When ZnLiNaTe2 (space group P3m1, no. 156) is calculated with r²SCAN, the optical dielectric constant is 6.02, the min. optical phonon freq. (Γ point) is 54 cm-1, the highest phonon frequency at Γ with the non-analytical term correction is 357 cm-1 and the mean polar phonon frequency is 121 cm-1. When Au7P10I (space group P-31m, no. 162) is calculated with HSE06 + SOC, the intrinsic σ/τ at 600 K is 0.0029 ×10¹⁸ per Ω m s and the intrinsic σ/τ at 900 K is 0.069 ×10¹⁸ per Ω m s. When Cu14AlSi (space group Amm2) is calculated with r²SCAN, the electron occupation of the 3d subshell per copper atom is 9.8, the centroid of the occupied Cu 3d PDOS (E_F = 0) is -3.20 eV, the electron occupation of the 3p subshell per aluminum atom is 2.8, the centroid of the occupied Al 3p PDOS (E_F = 0) is -4.67 eV, the electron occupation of the 3p subshell per silicon atom is 3.3 and the centroid of the occupied Si 3p PDOS (E_F = 0) is -4.79 eV. When an IrSi(101) [Pnma]/LaAlO3(11-20) [R-3c] junction is calculated with r²SCAN+rVV10, the shortest distance across the interface is 1.69 Å and the interface dipole Δ is 1.74 eV. We ran HSE on SrNi2Cd (space group R-3m) and found that its wavenumber of the lowest-lying optical phonon at the Brillouin zone centre (negative if imaginary) is 68.54 cm-1. We ran r²SCAN+rVV10 on La6Ir2TeSe3 (space group C2/m) and found that its electron occupation of the 5s subshell per tellurium atom is 1.5, its centroid of the occupied Te 5s PDOS (E_F = 0) is -11.94 eV, its electron occupation of the 5p subshell per tellurium atom is 4.4, its centroid of the occupied Te 5p PDOS (E_F = 0) is -3.67 eV, its electron occupation of the 4p subshell per selenium atom is 4.6 and its centroid of the occupied Se 4p PDOS (E_F = 0) is -3.77 eV. We ran PET-MAD-S 1.6 (machine-learned potential) on a neutral vacant platinum site in Pt2WMg (space group P4/mmm, no. 123) (32-atom cell, μ_i = μ_i(pure element)) and found that its formation enthalpy is 2.80 eV. When TaV2N (space group C2/m) is calculated with r²SCAN, the elastic stiffness C46 is 5.8 GPa.